Calculated properties

At the r2SCAN+rVV10 level, the (100) face of tetragonal Pb<sub>2</sub>CsCl<sub>5</sub> [No. 140] shows a specific surface energy of 0.3 J/m^2.

According to r²SCAN, the (201) surface of La2InGe2 [P4/mbm] has a specific surface energy of 0.8 J/m^2.